According to r²SCAN, perovskite CaPdH3 (Pm-3m, no. 221) has a density of 4.90 g/cm³, an energy above competing phases of -35 meV/atom, a cohesive energy of 3.21 eV/atom and a states at Fermi level of 0.12 per eV per atom.
At the r2SCAN+U level, KFePdF6 (Pnma) shows a density of 3.85 g/cm³ and an energy above competing phases of 22 meV/atom.
At the r²SCAN level, τ-Co23B6 shows a density of 8.45 g/cm³, an energy above competing phases of 34 meV/atom, a cohesive energy of 5.11 eV/atom and a states at Fermi level of 0.78 per eV per atom.
At the r²SCAN level, Ce2SeF4 (R-3m, no. 166) shows a density of 6.29 g/cm³, an energy above competing phases of -4 meV/atom and a cohesive energy of 5.90 eV/atom.
At the PBE level, ScNi4As2 (P4_2/mnm, no. 136) shows a density of 7.53 g/cm³, an energy above competing phases of -33 meV/atom, a cohesive energy of 4.74 eV/atom and a states at Fermi level of 0.66 per eV per atom.
At the PBE level, YAu6In (Pmm2, no. 25) shows a density of 14.72 g/cm³, an energy above competing phases of 34 meV/atom, a cohesive energy of 3.49 eV/atom and a states at Fermi level of 0.36 per eV per atom.
At the r²SCAN level, Cr4O5 (I-4m2, no. 119) shows a density of 5.07 g/cm³, an energy above competing phases of 201 meV/atom, a cohesive energy of 5.18 eV/atom and a states at Fermi level of 0.43 per eV per atom.
When Li4RhH4 (I4/m) is measured, the density is 2.707 g/cm³ (tetragonal, single crystal, single-crystal X-ray diffraction). At the r²SCAN level, Li4RhH4 (I4/m, no. 87) shows a density of 2.81 g/cm³, an energy above competing phases of -16 meV/atom, a cohesive energy of 2.80 eV/atom and a states at Fermi level of 0.12 per eV per atom.
At the r2SCAN+rVV10 level, CaMnF5 (C2/c) shows a density of 3.16 g/cm³, an energy above competing phases of 11 meV/atom and a cohesive energy of 4.91 eV/atom.
At the r²SCAN level, CaMgAu5 (I-4m2, no. 119) shows a density of 12.82 g/cm³, an energy above competing phases of -10 meV/atom, a cohesive energy of 3.56 eV/atom and a states at Fermi level of 0.32 per eV per atom.
At the r²SCAN level, CaFe2O5 (Pmmn, no. 59) shows a density of 3.93 g/cm³, an energy above competing phases of 84 meV/atom and a cohesive energy of 5.07 eV/atom.
At the r²SCAN level, Li3PtPb (R3m) shows a density of 8.36 g/cm³, an energy above competing phases of 21 meV/atom, a cohesive energy of 3.12 eV/atom and a states at Fermi level of 0.25 per eV per atom.